crystal; symmetry; case; method; remark; formation energy with the Fermi level at midgap [eV]
AgMgAsO4; I-4, no. 82; Li(Mg) defect, chemical potentials set by the host's decomposition products; r2SCAN with HSE06 band edges; further charges may be stable; 0.70
SrCa2BiN; P4/mmm, no. 123; Li(Ca) defect, in the growth limit that most favours this defect; r2SCAN+rVV10 with HSE06 band edges; -; 0.52
cubic ZnIn2S4; Fd-3m; interstitial In, in the growth that favours it most; r2SCAN with HSE06 band edges; further charges may be stable; 1.15
Mg2SnGeN4; Pmn21; Ge on Sn's site, in equilibrium with the phases into which the crystal would decompose; r2SCAN with HSE06 band edges; -; 0.38
tetragonal Ag5O4PSe; P4/nmm, no. 129; Sm atom occupying an Ag lattice site, site 2c at 0.25 0.25 0.03, in the growth that favours it most; r2SCAN with HSE06 band edges; further charges may be stable; 3.25
CaAl2Te4; P4/nbm, no. 125; F(Te) defect, in the growth limit that most favours this defect; r2SCAN+rVV10 with HSE06 band edges; -; 1.52
half-Heusler TbPtSb; -; V(Pt) defect, in the growth limit that most favours this defect; r2SCAN with HSE06 band edges; -; 0.45
Sr3SbBO3; P63/mmc, no. 194; Sb(O) defect, in the growth limit that most favours this defect; r2SCAN with HSE06 band edges; -; 3.64